Calculated properties

crystal, symmetry, functional, result
L12 Cu3Ag, Pm-3m, revTPSS, volume of the conventional unit cell (Z = 1) 50.64 Å³
cubic lutetium oxide, -, r2SCAN+D3, volume of the conventional unit cell 1102 Å³; number of formula units Z 16; volume per atom 13.78 Å³
ScInN2, Amm2, DFT (PBE), volume of the conventional unit cell 294.3 Å³; number of atoms in the cell 24
K2AgIn3Se6, C2/c, r2SCAN+rVV10, volume of the conventional unit cell 2868 Å³; number of formula units Z 8; volume per atom 29.87 Å³
Cd3ZnS4, I-42m, MACE-MPA-0 (machine-learned potential), volume of the conventional unit cell 393.5 Å³; number of atoms in the cell 16
lithium tetraiodogallate (LiGaI4), P21/c, r2SCAN+rVV10, volume of the conventional unit cell (Z = 4) 861.6 Å³
CdAl4As4Se, R3m, DFT (r2SCAN), volume of the conventional unit cell (hexagonal axes) 715.5 Å³; number of atoms in the cell 30; volume per atom 23.85 Å³
Pt6InGe, P4/mmm, DFT (r2SCAN), volume of the conventional unit cell (Z = 1) 125.3 Å³
V4GeSn3, P2/m, PET-OMat-S (machine-learned potential), volume of the conventional unit cell 159.0 Å³; number of atoms in the cell 8
In3GaPSb3, Pm, DFT (r2SCAN), volume of the conventional unit cell 249.1 Å³; number of formula units Z 1; volume per atom 31.14 Å³
Y3Sc3RhPbSi, P-6, PET-OMAD-S (machine-learned potential), volume of the conventional unit cell 208.3 Å³; number of atoms in the cell 9
CdZnSe2, Pmn21, PET-OMAD-S (machine-learned potential), volume of the conventional unit cell 200.9 Å³; number of atoms in the cell 8